DFT results

WS2, freestanding sheet, bilayer, 180° twist, S above a hollow site by HSE06 hybrid DFT => calculated band gap E_g 2.0 eV
Cs2RbSrBr5 [P21] by r2SCAN meta-GGA => net magnetization 0.0 μB per atom
ReC2 [P63/mmc], on the lattice of ReB2 by PET-OMAD-S (machine-learned potential) => lowest q = 0 optical phonon frequency ν_opt (minus sign if imaginary) -193.1 1/cm
HfS2, sheet, two layers, parallel, S over S by PET-MAD-S 1.6+D3(BJ) (machine-learned potential) => interlayer binding energy E_b of the two sheets 0.222 J/m2
hexagonal ScNi2Zn3 [P6/mmm] by r2SCAN meta-GGA => mean atomic volume 14 A^3/atom
ThMn2P2 [I4/mmm] by r2SCAN meta-GGA => crystal density 7.84 g/cm^3, energy above the lowest-energy combination of other phases 76 meV/atom, energy of cohesion 4.79 eV atom⁻¹, N(E_F) 0.53 per eV per atom
C15 CaIr2 by r2SCAN meta-GGA => DOS within ~0.2 eV of E_F 0.890 states/eV per atom, isotropically averaged Drude plasma energy 3.679 eV, (ρλ)_avg over directions 12.20 10⁻¹⁶ Ω m²
orthorhombic KAsO2 [Pbcm] by DFT (PBE) => calculated band gap E_g 3.9 eV
A15 Mo3Os by r2SCAN meta-GGA => net magnetization 0.0 μB per atom
zinc-blende ZnSe by r2SCAN+D3(BJ) => formation energy -0.8 eV atom⁻¹; vs experiment: formation enthalpy = -163 kJ/mol, or -0.8447 eV/atom (298 K)
hexagonal FeInO3 [P63/mmc] by r2SCAN+U => maximum on-site magnetic moment 3.84 μB, magnetisation μ_0M 0.00 T, energy by which FM order is favored over the best competing order -189 meV per magnetic atom
K2AlTaS5 [P-1] by r2SCAN+rVV10 => mean atomic volume 26 A^3/atom